{"formula": "Hf3MnCo2", "sg": "P4/mmm", "xc": "r²SCAN", "field gradient Vzz (Mn) [×10²¹ V/m²]": 2.02, "field gradient's asymmetry (Mn)": 0.00, "quadrupole coupling size (Mn) [MHz]": 16.1, "highest NQR line (Mn) [MHz]": 4.82, "field gradient Vzz (Co) [×10²¹ V/m²]": -1.31, "field gradient's asymmetry (Co)": 0.00}
{"formula": "Y2Ni3RhAs4 (yttrium nickel rhodium arsenide)", "sg": "P-4m2", "xc": "r²SCAN", "reflectance (450 nm) [%]": 47, "reflectance (550 nm) [%]": 51, "reflectance (633 nm) [%]": 52, "reflectance (650 nm) [%]": 52}
{"formula": "Bi2MgO5 (bismuth magnesium oxide)", "sg": "Cmcm", "xc": "r²SCAN", "states at the Fermi level [per eV per atom]": 0.28}
{"formula": "In2GaP3 (indium gallium phosphide)", "sg": "I-4m2", "case": "biaxial ε∥ = -0.75%, (001) plane", "xc": "DD-r2SCANH", "calculated band gap [eV]": 1.66}
{"formula": "LiMg2IO6", "sg": "R3", "xc": "r2SCAN+U, scaled to measurement", "energy of Mn²⁺'s emission from r2SCAN+U [eV]": 1.67}
{"formula": "ilmenite-type ZnTiO3", "xc": "r²SCAN", "Frohlich coupling (hole)": 2.5, "Frohlich coupling (electron)": 4.0}
{"formula": "cubic Ca3BiN(100)/SiO2(001) [I-42d]", "xc": "r2SCAN+rVV10", "work of separation [J/m²]": 2.10, "shortest distance across [Å]": 1.67, "interface dipole [eV]": -1.66}
{"formula": "inverse spinel Mg2SnO4", "sg": "Imma", "case": "Al on Mg's site, site 4c at 0.25 0.25 0.25, in the growth that favours it most", "xc": "r2SCAN with HSE06 band edges", "formation energy with Fermi level at valence band top (charge +1) [eV]": -2.88, "formation energy with Fermi level at valence band top (charge 0) [eV]": 1.53}
{"formula": "Mo4O11 (molybdenum oxide)", "sg": "Pmc21", "xc": "r2SCAN+U", "hydrostatic bulk modulus [GPa]": 109}
{"formula": "rhombohedral As(0001)/hexagonal Hf(0001)", "xc": "r2SCAN+rVV10", "work of separation [J/m²]": 1.96, "shortest distance across [Å]": 2.63, "contact potential [eV]": -0.30}
{"formula": "GeSi3", "sg": "P-6m2", "xc": "r²SCAN", "calculated band gap [eV]": 0.55}
{"formula": "ScHf4P5 (scandium hafnium phosphide)", "sg": "R-3m", "xc": "r²SCAN", "nearest neighbours (Hf–P) [Å]": 2.59, "nearest neighbours (Sc–P) [Å]": 2.64}
{"formula": "tetragonal Mo3B2(100)/rhombohedral BaNiF6(11-20)", "xc": "r2SCAN+rVV10", "shortest distance across [Å]": 1.96, "interface dipole [eV]": -2.57}
{"formula": "ZnInGaO4", "sg": "Cmcm", "case": "(010) surface, ending in half a plane of In2O4 over ZnGa, from the bulk band edges", "xc": "r²SCAN", "surface electron affinity [eV]": 5.27}
{"formula": "CuIrS2 (copper iridium sulfide)", "sg": "C2/m", "xc": "r2SCAN + spin-orbit coupling", "valence spin splitting [meV]": 0.00, "valence spin splitting coefficient α [eV Å]": 0.00, "conduction spin splitting [meV]": 0.00, "conduction spin splitting coefficient α [eV Å]": 0.00}
{"formula": "CsRb3Hg2Pb2 intermetallic", "sg": "Pm", "xc": "r²SCAN", "energy above hull [meV/atom]": 10, "cohesive energy [eV/atom]": 1.49, "density [g/cm³]": 5.64, "formation energy with spin-orbit coupling [eV/atom]": -0.341}
{"formula": "Fr3Pu2Cl8 (francium plutonium chloride)", "sg": "P-1", "xc": "r2SCAN+rVV10 shifted to the HSE06 gap", "calculated onset above band gap [eV]": 0.01, "direct absorption at 589 nm [per μm]": 0.91}
{"formula": "LaGaO2S", "sg": "P4mm", "xc": "r2SCAN + spin-orbit coupling", "valence spin splitting [meV]": 0.00, "conduction spin splitting [meV]": 0.00}
{"formula": "Na3Ag3Sb2 (sodium silver antimonide)", "sg": "R-3m", "xc": "GW (G0W0@r2SCAN)", "calculated band gap [eV]": 0.69}
{"formula": "KInC2O6", "sg": "R-3", "xc": "r²SCAN", "remark": "without LO-TO splitting", "highest zone-center phonon [cm⁻¹]": 1414}
{"formula": "rocksalt NaI", "xc": "PBE0", "elastic constant C33 [GPa]": 31.6, "elastic constant C44 [GPa]": 7.5, "elastic constant C66 [GPa]": 7.5, "measured": "C44 = 7.4 GPa (NaCl structure, single crystal, 298 K, adiabatic, ultrasonic)"}
{"formula": "Y3MgFe8 intermetallic", "sg": "R3m", "xc": "r²SCAN", "resistivity times mean free path along worst axis [×10⁻¹⁶ Ω m²]": 25.5, "spin polarisation of current [%]": 62}
{"formula": "C28H30N4NiO8", "sg": "P-1", "xc": "HSE06", "calculated least direct gap [eV]": 3.62}
{"formula": "Y5Zn4Ga intermetallic", "sg": "P4/mmm", "xc": "r²SCAN", "bulk modulus [GPa]": 67}
{"formula": "cubic LaSe(100) on top of orthorhombic Sc2S3(001)", "xc": "r2SCAN+rVV10 with HSE06 band edges", "remark": "this method failed a lab check: a barrier's change between two metals on one substrate", "electron barrier [eV]": 0.21, "hole barrier [eV]": 1.72}
{"formula": "NbFeNi2 intermetallic", "sg": "I4/mmm", "xc": "r²SCAN", "interband ε2 (3 eV)": 24, "interband ε2 (5 eV)": 9.4}
{"formula": "MnRhAsO", "sg": "P4/nmm", "xc": "r2SCAN+rVV10", "nearest neighbours (Mn–O) [Å]": 2.02, "nearest neighbours (Rh–As) [Å]": 2.40}
{"formula": "FeCu3 intermetallic", "sg": "P4/mmm", "xc": "r²SCAN", "formation energy [eV per atom]": 0.08}
{"formula": "Ba3Cu2Zn2As4 (barium copper zinc arsenide)", "sg": "P-3m1", "case": "T = 300 K", "xc": "r2SCAN+rVV10", "cubic forces at classical thermal displacements percent of harmonic": 23, "four phonon percent of heat carrying phonons scattering": 6, "tunnelling percent of conductivity": 4}
{"formula": "GaN (gallium nitride)", "case": "B_Ga–Ga_i", "xc": "r²SCAN", "remark": "the host may rearrange around B_Ga–Ga_i(-1)", "transition level above valence band (0/-1) [eV]": 2.61}
{"formula": "ZnPt3O7 (zinc platinum oxide)", "sg": "Pmn21", "xc": "r2SCAN+U", "shear modulus [GPa]": 60, "Young's modulus [GPa]": 161}
{"formula": "CsK2RhO4", "sg": "I-42m", "xc": "HSE06", "calculated least direct gap [eV]": 2.57, "calculated band gap with spin-orbit coupling [eV]": 2.54}